{"compound": "BaGaSnH", "space_group": "P3m1", "method": "r2SCAN", "volume of the conventional unit cell (Z = 1) [Å³]": 96.94}
{"compound": "VCrRuGe", "space_group": "F-43m", "method": "r2SCAN", "volume of the conventional unit cell (Z = 4) [Å³]": 209.8, "volume per atom [Å³]": 13.11}
{"compound": "Li2 Nb1 S4 V1", "space_group": "#187", "method": "PBEsol", "volume of the conventional unit cell (Z = 1) [Å³]": 117.4}
{"compound": "C1 Si6 Sn1", "space_group": "#160", "method": "PBE", "volume of the conventional unit cell (hexagonal axes, 24 atoms) [Å³]": 457.6}